Mn4OsGe (space group Cmmm)
functional: PBEsol+DMFT
Sommerfeld parameter γ: 62.88 mJ/(mol K²)

Ce2PdIn8 (space group P4/mmm)
functional: DFT (r2SCAN)
energy above the ground-state hull: 0.0 meV per atom
cohesive energy of the solid: 3.40 eV per atom
total DOS at the Fermi energy: 0.49 per eV per atom
γ_bare: 12.8 mJ/(mol K²)
D_calc: 7.95 g/cc
experiment: Sommerfeld coefficient 1496 mJ/(mol K²) (Ho2CoGa8 type, approximate, heavy-fermion state at low temperature)

V6GaPd (space group Pm-3)
functional: PBEsol+DMFT
Sommerfeld parameter γ: 64.536 mJ/(mol K²)

Y6Si2C (space group P21/c)
functional: DFT (r2SCAN)
energy above the ground-state hull: 16 meV per atom
cohesive energy of the solid: 5.22 eV per atom
total DOS at the Fermi energy: 0.61 per eV per atom
γ_bare: 13.05 mJ/(mol K²)
D_calc: 4.42 g/cc

C6H6AgClO4 (space group Cmcm)
functional: r2SCAN+rVV10
molar heat capacity at constant volume at 50 K: 68 J/(mol K)
molar heat capacity at constant volume at 100 K: 104 J/(mol K)
molar heat capacity at constant volume at 200 K: 149 J/(mol K)
molar heat capacity at constant volume at 298 K: 196 J/(mol K)
molar heat capacity at constant volume at 600 K: 302 J/(mol K)
molar heat capacity at constant volume at 1000 K: 367 J/(mol K)

MgZn8 (space group I4/mmm)
functional: DFT (r2SCAN)
energy above the ground-state hull: 65 meV per atom
cohesive energy of the solid: 1.49 eV per atom
total DOS at the Fermi energy: 0.28 per eV per atom
γ_bare: 5.94 mJ/(mol K²)
D_calc: 6.80 g/cc

Mg2Rh2Ga3 (space group C2/m)
functional: DFT (r2SCAN)
energy above the ground-state hull: 27 meV per atom
cohesive energy of the solid: 3.82 eV per atom
total DOS at the Fermi energy: 0.32 per eV per atom
γ_bare: 5.25 mJ/(mol K²)
D_calc: 6.63 g/cc

Mn2Pt5Si (space group Pbam)
functional: DFT (r2SCAN)
energy above the ground-state hull: 40 meV per atom
cohesive energy of the solid: 5.61 eV per atom
total DOS at the Fermi energy: 0.18 per eV per atom
γ_bare: 3.36 mJ/(mol K²)
D_calc: 15.79 g/cc
SOC-corrected formation energy: -0.638 eV per atom

Ti2SnGeO8 (space group Cmmm)
functional: PET-OMAD-S (machine-learned potential)
lowest ω_opt(Γ) (< 0 if imaginary): 74.37 1/cm
mean linear thermal expansivity at room temperature: 6.451 ppm/K
Grüneisen coefficient at a temperature of 300 K: 1.343
constant-pressure heat capacity at room temperature: 224.2 J/(mol K)
absolute entropy at 298.15 K: 196.9 J/(mol K)

Y3Au4Zn2 (space group Amm2)
functional: r2SCAN+rVV10, harmonic, at constant volume
constant-volume heat capacity at 298 K (r2SCAN, harmonic approximation): 218.7 J/(mol K)

Zn2InPN4 (space group Pmn2_1)
functional: DFT (r2SCAN)
molar heat capacity at constant volume at 50 K: 20.8 J/(mol K)
molar heat capacity at constant volume at 100 K: 56.0 J/(mol K)
molar heat capacity at constant volume at 200 K: 104.8 J/(mol K)
molar heat capacity at constant volume at 298 K: 137.6 J/(mol K)
molar heat capacity at constant volume at 600 K: 177.6 J/(mol K)
molar heat capacity at constant volume at 1000 K: 191.2 J/(mol K)

YMnInSe3 (space group P21/m)
functional: r2SCAN+rVV10
molar heat capacity at constant volume at 50 K: 67.2 J/(mol K)
molar heat capacity at constant volume at 100 K: 112.2 J/(mol K)
molar heat capacity at constant volume at 200 K: 138.0 J/(mol K)
molar heat capacity at constant volume at 298 K: 144.0 J/(mol K)
molar heat capacity at constant volume at 600 K: 148.2 J/(mol K)
molar heat capacity at constant volume at 1000 K: 149.4 J/(mol K)